First-principles data

Dilute-limit Ta incorporation in B2 RuAl (Pm-3m, #221) was studied in DFT (r2SCAN) (remark: it replaces Al; with a chemical potential of -1.42 eV for the replaced atom), where its heat of solution with respect to the pure elemental solute equals -1.98 eV.